Computed values

## TaAlSr2O6 in #12
MACE-MPA-0 (machine-learned potential) results
unit cell volume: 242.9 Å³
number of atoms in the cell: 20

## Cs2N3Cl in #127
SevenNet-0 (machine-learned potential) results
unit cell volume: 335.0 Å³
number of atoms in the cell: 12

## Rb3AuSn4 in Pmmn
DFT (r2SCAN) results
unit cell volume: 636.8 Å³
number of atoms in the cell: 16

## Si3GeN4SeO in P1
CHGNet 0.3.0+D3(BJ) (machine-learned potential) results
unit cell volume (Z = 1): 131.7 Å³

## AuNaH2 in #166
hybrid DFT (HSE06) results
unit cell volume (hexagonal axes): 182.1 Å³
number of atoms in the cell: 12
volume per atom: 15.17 Å³

## Al3AuMg3Ge2 in #189
DFT (r2SCAN) results
unit cell volume: 161.1 Å³
number of atoms in the cell: 9
volume per atom: 17.90 Å³

## GaScN2 in #166
optB88-vdW results
unit cell volume (hexagonal axes, 12 atoms): 126.7 Å³

## ReWS4 in #164
PBE+D3(BJ) results
unit cell volume: 205.6 Å³
number of atoms in the cell: 12

## SnZr2N in #166
DFT (r2SCAN) results
unit cell volume (hexagonal axes): 209.5 Å³
number of formula units Z: 3
volume per atom: 17.46 Å³

## Sn3GeTe3Se in #160
DFT-PBEsol results
unit cell volume (hexagonal axes, 24 atoms): 694.9 Å³

## Si3CGe2 in #8
DFT-PBEsol results
unit cell volume: 406.9 Å³
number of atoms in the cell: 24

## MoTiN2 in #174
PET-OMat-S (machine-learned potential) results
unit cell volume (12 atoms): 126.3 Å³

## TiSiO4 in #119
DFT (LDA) results
unit cell volume (Z = 2): 118.5 Å³

## Zn2RbBO3F2 in #155
DFT-PBE results
unit cell volume (hexagonal axes, 27 atoms): 482.3 Å³

## Rh9MnV2 in #123
DFT (r2SCAN) results
unit cell volume: 162.6 Å³
number of atoms in the cell: 12
volume per atom: 13.55 Å³

## Cr7Se9Br3 in #1
DFT (r2SCAN) results
unit cell volume: 423.9 Å³
number of formula units Z: 1

## ZnCdRb2As2 in #187
PET-MAD-S 1.6+D3(BJ) (machine-learned potential) results
unit cell volume (6 atoms): 177.2 Å³

## CoZn3O4 in #31
DFT (r2SCAN) results
unit cell volume (16 atoms): 188.5 Å³

## CuBi2F8 in C2/m
r2SCAN+rVV10 results
unit cell volume: 307.6 Å³
number of atoms in the cell: 22

## SnPbBiLaO6 in #146
DFT-PBEsol results
unit cell volume (hexagonal axes, Z = 3): 466.8 Å³

## BeCd5Se6 in #164
SevenNet-l3i5 (machine-learned potential) results
unit cell volume: 266.1 Å³
number of atoms in the cell: 12

## Sr5TeS3Se in #8
SevenNet-0 (machine-learned potential) results
unit cell volume (20 atoms): 612.2 Å³
volume per atom: 30.61 Å³

## Sn2GeSi in P3m1
DFT-PBEsol results
unit cell volume: 110.4 Å³
number of atoms in the cell: 4
volume per atom: 27.59 Å³

## ZrOHI in #166
PET-OMAD-S+D3(BJ) (machine-learned potential) results
unit cell volume (hexagonal axes): 355.2 Å³
number of atoms in the cell: 24
volume per atom: 14.80 Å³

## SnRb2ClBr5 in #107
DFT-PBEsol results
unit cell volume (18 atoms): 587.7 Å³

## cubic antiperovskite SnCa3N
r2SCAN+rVV10 results
unit cell volume (Z = 1): 115.3 Å³

## Hf2GeO6 in #15
DFT-PBE results
unit cell volume: 398.5 Å³
number of atoms in the cell: 36

## MgP4O8 in #2
DFT (r2SCAN) results
unit cell volume (Z = 1): 170.0 Å³

## AgK2SbCl6 in #225
PET-OMAD-S (machine-learned potential) results
unit cell volume (Z = 4): 1154 Å³

## ZrTl4Te4 in #12
DFT (r2SCAN) results
unit cell volume: 626.9 Å³
number of formula units Z: 2

## ZrCoCu2 in Fmmm
SevenNet-l3i5 (machine-learned potential) results
unit cell volume: 221.2 Å³
number of atoms in the cell: 16

## VMnO2S2 in #6
DFT-PBEsol results
unit cell volume (6 atoms): 76.85 Å³